{"compound": "monoclinic Cu2MgSiTe3S", "space_group": "Cm", "method": "r²SCAN+rVV10", "heat capacity at constant volume (50 K) [J/(mol K)]": 68.8, "heat capacity at constant volume (100 K) [J/(mol K)]": 124.8, "heat capacity at constant volume (200 K) [J/(mol K)]": 170.4, "heat capacity at constant volume (298 K) [J/(mol K)]": 184.8, "heat capacity at constant volume (600 K) [J/(mol K)]": 195.2, "heat capacity at constant volume (1000 K) [J/(mol K)]": 198.4}
{"compound": "a-Al-Y-O-N (cation ratio Al:Y = 50:50, N/(N+O) = 0.29)", "method": "r²SCAN+rVV10", "remark": "a learned potential made the glass", "vibrational entropy at 300 K [k_B per atom]": 2.12, "zero-point energy (ZPE) [meV/atom]": 75.3}
{"compound": "tetragonal Y4Ru3Ag", "space_group": "P4/mmm", "method": "DFT (r2SCAN)", "E_hull [meV/atom]": 9, "cohesive energy per atom [eV/atom]": 5.13, "DOS(EF) [per eV per atom]": 0.47, "unenhanced Sommerfeld coefficient γ [mJ/(mol K²)]": 8.88, "theoretical density [g/cm³]": 7.71}
{"compound": "hexagonal ZrAg2", "space_group": "P6/mmm", "method": "DFT (r2SCAN)", "E_hull [meV/atom]": 20, "cohesive energy per atom [eV/atom]": 3.87, "DOS(EF) [per eV per atom]": 0.66, "unenhanced Sommerfeld coefficient γ [mJ/(mol K²)]": 4.68, "theoretical density [g/cm³]": 9.13}
{"compound": "tetragonal HfTi5In4", "space_group": "P4/mmm", "method": "DFT (r2SCAN)", "E_hull [meV/atom]": 35, "cohesive energy per atom [eV/atom]": 4.14, "DOS(EF) [per eV per atom]": 0.46, "unenhanced Sommerfeld coefficient γ [mJ/(mol K²)]": 11.0, "theoretical density [g/cm³]": 7.49, "ΔHf (incl. SOC) [eV/atom]": -0.210}
{"compound": "cubic IrCo2Ga(1 1 0) slab", "space_group": "F-43m", "system": "8.2 Å thick layer", "method": "PBEsol+DMFT", "Sommerfeld coefficient [mJ/(mol K²)]": 32.880}
{"compound": "orthorhombic AgMnTaS4", "space_group": "Imma", "method": "DFT (r2SCAN)", "E_hull [meV/atom]": 27, "cohesive energy per atom [eV/atom]": 4.57, "DOS(EF) [per eV per atom]": 0.23, "unenhanced Sommerfeld coefficient γ [mJ/(mol K²)]": 3.78, "theoretical density [g/cm³]": 5.46, "ΔHf (incl. SOC) [eV/atom]": -0.869}
{"compound": "tetragonal Ba4LaMg5", "space_group": "P4/mmm", "method": "DFT (r2SCAN)", "E_hull [meV/atom]": 33, "cohesive energy per atom [eV/atom]": 2.12, "DOS(EF) [per eV per atom]": 0.78, "unenhanced Sommerfeld coefficient γ [mJ/(mol K²)]": 18.4, "theoretical density [g/cm³]": 3.39}
{"compound": "cubic Ni21SnB20", "space_group": "Pm-3m", "method": "DFT (r2SCAN)", "E_hull [meV/atom]": 14, "cohesive energy per atom [eV/atom]": 5.59, "DOS(EF) [per eV per atom]": 0.49, "unenhanced Sommerfeld coefficient γ [mJ/(mol K²)]": 48.3, "theoretical density [g/cm³]": 7.18, "ΔHf (incl. SOC) [eV/atom]": -0.233}
{"compound": "monoclinic Nb2CoRh", "space_group": "C2/m", "method": "PBEsol+DMFT", "Sommerfeld coefficient [mJ/(mol K²)]": 13.340}
{"compound": "tetragonal Pd4PtSb2", "space_group": "P4/mmm", "method": "DFT (r2SCAN)", "E_hull [meV/atom]": 70, "cohesive energy per atom [eV/atom]": 4.24, "DOS(EF) [per eV per atom]": 0.56, "unenhanced Sommerfeld coefficient γ [mJ/(mol K²)]": 9.24, "theoretical density [g/cm³]": 11.67, "ΔHf (incl. SOC) [eV/atom]": -0.338}
{"compound": "purple plague (AuAl2)", "space_group": "Fm-3m", "method": "DFT (r2SCAN)", "vibrational contribution to the entropy at 50 K [J/(mol K)]": 9.0, "vibrational contribution to the entropy at 100 K [J/(mol K)]": 27.6, "vibrational contribution to the entropy at 200 K [J/(mol K)]": 63.3, "vibrational contribution to the entropy at 298 K [J/(mol K)]": 89.1, "vibrational contribution to the entropy at 600 K [J/(mol K)]": 138.9, "vibrational contribution to the entropy at 1000 K [J/(mol K)]": 176.7}
{"compound": "trigonal Y4Ag3Au2", "space_group": "P-3m1", "method": "DFT (r2SCAN)", "E_hull [meV/atom]": 84, "cohesive energy per atom [eV/atom]": 4.07, "DOS(EF) [per eV per atom]": 0.71, "unenhanced Sommerfeld coefficient γ [mJ/(mol K²)]": 15.03, "theoretical density [g/cm³]": 8.68, "ΔHf (incl. SOC) [eV/atom]": -0.537}
{"compound": "orthorhombic La4RuZn3", "space_group": "Pmm2", "method": "PBEsol+DMFT", "Sommerfeld coefficient [mJ/(mol K²)]": 17.080}
{"compound": "Ti6AuAs2", "space_group": "P-62m", "method": "DFT (r2SCAN)", "E_hull [meV/atom]": 74, "cohesive energy per atom [eV/atom]": 4.83, "DOS(EF) [per eV per atom]": 0.64, "unenhanced Sommerfeld coefficient γ [mJ/(mol K²)]": 13.59, "theoretical density [g/cm³]": 7.07, "ΔHf (incl. SOC) [eV/atom]": -0.709}
{"compound": "MgCrVS4", "space_group": "Imma", "method": "DFT (r2SCAN)", "heat capacity at constant volume (50 K) [J/(mol K)]": 23.8, "heat capacity at constant volume (100 K) [J/(mol K)]": 74.9, "heat capacity at constant volume (200 K) [J/(mol K)]": 133.7, "heat capacity at constant volume (298 K) [J/(mol K)]": 154.0, "heat capacity at constant volume (600 K) [J/(mol K)]": 169.4, "heat capacity at constant volume (1000 K) [J/(mol K)]": 172.9}
{"compound": "hexagonal Sc3InN2", "space_group": "P6_3/mmc", "method": "DFT (r2SCAN)", "equilibrium volume at 300 K [Å^3/atom]": 15.30, "mass density at 300 K [g/cm³]": 5.02, "static-lattice bulk modulus [GPa]": 129, "inverse compressibility at 0 K [GPa]": 126, "inverse compressibility at 300 K [GPa]": 124, "constant-pressure heat capacity at 300 K [J/(mol K)]": 126.0}
{"compound": "Ti2NbZn3", "space_group": "P4/mmm", "method": "PBEsol+DMFT", "Sommerfeld coefficient [mJ/(mol K²)]": 18.942}
{"compound": "CoS", "space_group": "P4/nmm", "method": "PBEsol+DMFT", "Sommerfeld coefficient [mJ/(mol K²)]": 9.062}
{"compound": "Pd5In3 with Bi on 6 of 12 In sites", "method": "DFT (r2SCAN)", "remark": "it fails the test of stability", "relative volume of formation [%]": -13.8, "formation energy [eV/atom]": -0.389, "energy with respect to the most stable combination of other phases [eV/atom]": 0.069}
{"compound": "monoclinic Mn5Ir", "space_group": "C2/m", "method": "DFT (r2SCAN)", "E_hull [meV/atom]": 15, "cohesive energy per atom [eV/atom]": 4.10, "DOS(EF) [per eV per atom]": 0.60, "unenhanced Sommerfeld coefficient γ [mJ/(mol K²)]": 8.52, "theoretical density [g/cm³]": 9.11, "ΔHf (incl. SOC) [eV/atom]": -0.224}
{"compound": "SrSi2-type BaSi2", "method": "DFT (PBEsol)", "average linear CTE at 300 K [ppm/°C]": 11.11, "Gruneisen gamma at 300 K": 1.270, "heat capacity at constant pressure (300 K) [J/(mol K)]": 69.48, "S(298.15 K) [J/(mol K)]": 98.07, "expt.": "BaSi2 (Pnma): linear thermal expansion coefficient 8.4 10⁻⁶/K (300 to 1373 K)"}
{"compound": "amorphous Sn45Si29Ga26 oxide", "method": "r²SCAN+rVV10", "remark": "a learned potential made the glass", "vibrational entropy at 300 K [k_B per atom]": 2.19, "zero-point energy (ZPE) [meV/atom]": 79.8}
{"compound": "orthorhombic La3Pd2Ge3", "space_group": "Cmcm", "method": "DFT (r2SCAN)", "E_hull [meV/atom]": 0.0, "cohesive energy per atom [eV/atom]": 4.96, "DOS(EF) [per eV per atom]": 0.43, "unenhanced Sommerfeld coefficient γ [mJ/(mol K²)]": 8.08, "theoretical density [g/cm³]": 7.29}
{"compound": "tetragonal Ba2SrGeO", "space_group": "P4/mmm", "method": "r²SCAN+rVV10", "E_hull [meV/atom]": 78, "cohesive energy per atom [eV/atom]": 4.20, "DOS(EF) [per eV per atom]": 0.018, "unenhanced Sommerfeld coefficient γ [mJ/(mol K²)]": 0.20, "theoretical density [g/cm³]": 5.18}
{"compound": "orthorhombic In3GeO6", "space_group": "Cmc2_1", "method": "DFT (r2SCAN)", "vibrational contribution to the entropy at 50 K [J/(mol K)]": 19, "vibrational contribution to the entropy at 100 K [J/(mol K)]": 64, "vibrational contribution to the entropy at 200 K [J/(mol K)]": 156, "vibrational contribution to the entropy at 298 K [J/(mol K)]": 231, "vibrational contribution to the entropy at 600 K [J/(mol K)]": 386, "vibrational contribution to the entropy at 1000 K [J/(mol K)]": 509}
{"compound": "monoclinic VFe5Rh6", "space_group": "P2/m", "method": "DFT (r2SCAN)", "E_hull [meV/atom]": 46, "cohesive energy per atom [eV/atom]": 5.29, "DOS(EF) [per eV per atom]": 0.63, "unenhanced Sommerfeld coefficient γ [mJ/(mol K²)]": 17.8, "theoretical density [g/cm³]": 9.75}
{"compound": "monoclinic Sr23BeHf4O32", "space_group": "Cm", "method": "a learned potential, harmonic, at constant volume, without any electrons' part, on a structure that the potential relaxed and DFT didn't", "harmonic phonon heat capacity at 298 K calculated with a machine-learned potential [J/(mol K)]": 1266}
{"compound": "orthorhombic SrAg2In", "space_group": "Pnma", "method": "DFT (r2SCAN)", "E_hull [meV/atom]": 41, "cohesive energy per atom [eV/atom]": 2.80, "DOS(EF) [per eV per atom]": 0.33, "unenhanced Sommerfeld coefficient γ [mJ/(mol K²)]": 3.12, "theoretical density [g/cm³]": 6.86}
{"compound": "orthorhombic Ga2Al2As3P", "space_group": "Cmm2", "method": "DFT (PBEsol)", "wavenumber of the lowest-lying optical phonon at the Brillouin zone centre (negative if imaginary) [cm^-1]": 74.56, "average linear CTE at 300 K [ppm/°C]": 4.252, "Gruneisen gamma at 300 K": 0.568, "heat capacity at constant pressure (300 K) [J/(mol K)]": 178.96, "S(298.15 K) [J/(mol K)]": 231.52}
{"compound": "Mn3Co", "space_group": "Pm-3m", "method": "PBEsol+DMFT", "Sommerfeld coefficient [mJ/(mol K²)]": 23.112}
{"compound": "rhombohedral Ta2Cr3Fe", "space_group": "R-3m", "method": "PBEsol+DMFT", "Sommerfeld coefficient [mJ/(mol K²)]": 30.654}